First-principles data

Formula & Symmetry & Method & Reflectance (450 nm) [%] & Reflectance (550 nm) [%] & Reflectance (633 nm) [%] & Reflectance (650 nm) [%] \\
\hline
Rh6SnSb & Fm-3m & r2SCAN & 66 & 63 & 62 & 63 \\
BaPt$_{4}$In$_{6}$ & P$\bar{6}$m2 & r2SCAN & 46 & 64 & 68 & 69 \\